Calculated properties

Within LDA, BiCu<sub>2</sub>MnSe<sub>4</sub> (#121) (remark: another spin order may be lower) is found to have a magnetic moment of 4.00 μB/formula unit.